| compound | symmetry | system | functional | remark | magnetic moment [μB per atom] |
|---|---|---|---|---|---|
| MnGe4Te2 | P-3m1 | - | r2SCAN+rVV10 | - | 0.00 |
| BaCs₂Np₂O₇ | I4/mmm | - | r²SCAN | - | 0.00 |
| AgCdFeNiZn₄ | Pmmm | periodic 1/1 multilayer | PBEsol+SOC | doubtful | 0.30 |
| BiS₃Sc₆ | P2₁/m | - | r²SCAN | - | 0.00 |